{"formula": "Ga₂In₂PSb₃", "sg": "P3m1, No. 156", "xc": "PBEsol", "cell volume V [Å³]": 234.6, "number of formula units Z": 1}
{"formula": "AgZrF5", "sg": "Immm", "xc": "r2SCAN", "cell volume V [Å³]": 249.8, "number of atoms in the cell": 14, "volume per atom [Å³]": 17.84}
{"formula": "ZnRhSr", "sg": "P4/nmm, No. 129", "xc": "PET-MAD-S 1.6 (machine-learned potential)", "cell volume V [Å³]": 134.7, "number of atoms in the cell": 6, "volume per atom [Å³]": 22.44}
{"formula": "Sn₂Sc₆S", "sg": "P-3m1, No. 164", "xc": "SOGGA", "cell volume V [Å³]": 189.6, "number of formula units Z": 1, "volume per atom [Å³]": 21.07}
{"formula": "Pd₂Se₃", "sg": "Pmmn, No. 59", "xc": "r²SCAN+rVV10", "cell volume V [Å³]": 237.2, "number of atoms in the cell": 10}
{"formula": "Ir₃Ag₂Pt", "sg": "P4mm, No. 99", "xc": "PET-OMat-S (machine-learned potential)", "cell volume V [Å³]": 93.90, "number of atoms in the cell": 6}
{"formula": "Ga₂ZnCu₅", "sg": "I4/mmm, No. 139", "xc": "r2SCAN", "cell volume V [Å³]": 200.3, "number of atoms in the cell": 16, "volume per atom [Å³]": 12.52}
{"formula": "Al₅Nb", "sg": "R32, No. 155", "xc": "HSEsol", "cell volume V (hexagonal axes) [Å³]": 286.7, "number of formula units Z": 3}
{"formula": "Ga₃Al₄N₅As₂", "sg": "R3m, No. 160", "xc": "PET-OMat-S (machine-learned potential)", "cell volume V (hexagonal axes) [Å³]": 590.7, "number of atoms in the cell": 42}
{"formula": "CaOsO2S", "sg": "P4/mmm", "xc": "MACE-MPA-0 (machine-learned potential)", "remark": "doubtful: it relaxed to a cell whose proportions differ from the given one's by over 8%", "cell volume V [Å³]": 74.25, "number of formula units Z": 1}
{"formula": "BeMgC", "sg": "P6₃/mmc, No. 194", "xc": "r²SCAN+rVV10", "cell volume V [Å³]": 56.82, "number of formula units Z": 2, "volume per atom [Å³]": 9.470}
{"formula": "SiGe", "sg": "I2₁2₁2₁, No. 24", "xc": "PET-OMAD-S (machine-learned potential)", "cell volume V [Å³]": 339.8, "number of formula units Z": 8}
{"formula": "yttrium orthoniobate", "sg": "P2/c, No. 13", "xc": "PBEsol", "cell volume V [Å³]": 144.3, "number of formula units Z": 2, "volume per atom [Å³]": 12.03}
{"formula": "HgCu₂SiSe₄", "sg": "I-42m, No. 121", "xc": "r2SCAN", "cell volume V (Z = 2) [Å³]": 359.7, "volume per atom [Å³]": 22.48}
{"formula": "FeB-type HfSi", "sg": "Pnma", "xc": "SevenNet-l3i5 (machine-learned potential)", "cell volume V (8 atoms) [Å³]": 137.3}
{"formula": "AlGaIn₂P₄", "sg": "R3m, No. 160", "xc": "PBEsol", "cell volume V (hexagonal axes) [Å³]": 546.6, "number of formula units Z": 3, "volume per atom [Å³]": 22.77}
{"formula": "CoMn₂CrN", "sg": "P4/mmm, No. 123", "xc": "r2SCAN", "cell volume V [Å³]": 60.60, "number of formula units Z": 1, "volume per atom [Å³]": 12.12}
{"formula": "C15 CaPd2", "sg": "Fd-3m", "xc": "r2SCAN", "cell volume V (24 atoms) [Å³]": 453.0}
{"formula": "RbFrAs₃", "sg": "Fmmm, No. 69", "xc": "r²SCAN+rVV10", "cell volume V (40 atoms) [Å³]": 1509}
{"formula": "nickelous oxide", "sg": "P3m1, No. 156", "xc": "r2SCAN", "cell volume V [Å³]": 110.2, "number of atoms in the cell": 10}
{"formula": "SnGe₄Si₇", "sg": "Cm, No. 8", "xc": "r2SCAN", "cell volume V (Z = 2) [Å³]": 528.5}
{"formula": "BaF2", "sg": "P4/nmm", "xc": "r²SCAN+D3(BJ)-ATM+SOC", "cell volume V (6 atoms) [Å³]": 107.5, "volume per atom [Å³]": 17.92}
{"formula": "TiWAl", "sg": "I4mm", "xc": "r2SCAN", "cell volume V (Z = 2) [Å³]": 94.83, "volume per atom [Å³]": 15.80}
{"formula": "BaTiP2S8", "sg": "P-3", "xc": "PBEsol", "cell volume V [Å³]": 253.1, "number of formula units Z": 1, "volume per atom [Å³]": 21.09}
{"formula": "Ni₃Pt₂Fe₃", "sg": "Pmmm, No. 47", "xc": "EAM (force field)", "cell volume V (8 atoms) [Å³]": 93.28, "volume per atom [Å³]": 11.66}
{"formula": "Heusler InCu₂Sc", "xc": "r2SCAN", "cell volume V (Z = 4) [Å³]": 257.5}
{"formula": "In3P2As", "sg": "Pmn21", "xc": "MACE-MPA-0 (machine-learned potential)", "cell volume V (Z = 2) [Å³]": 331.3, "volume per atom [Å³]": 27.60}
{"formula": "GaMg₂Ge₂P₅", "sg": "C222₁, No. 20", "xc": "r2SCAN", "cell volume V (40 atoms) [Å³]": 866.8}
{"formula": "Au₂AgTiP₅", "sg": "P2₁/m, No. 11", "xc": "r²SCAN+rVV10", "cell volume V (Z = 8) [Å³]": 1434, "volume per atom [Å³]": 19.92}
{"formula": "MnSn2TaO8", "sg": "Immm", "xc": "MACE-MPA-0 (machine-learned potential)", "cell volume V (48 atoms) [Å³]": 585.5}
{"formula": "GaIr₂Sr₂Ge", "sg": "P4mm, No. 99", "xc": "vdW-DF3-opt1", "cell volume V [Å³]": 135.0, "number of formula units Z": 1, "volume per atom [Å³]": 22.50}
{"formula": "Cd2Bi2O4BrCl", "sg": "Pm", "xc": "optB86b-vdW", "cell volume V [Å³]": 197.1, "number of atoms in the cell": 10}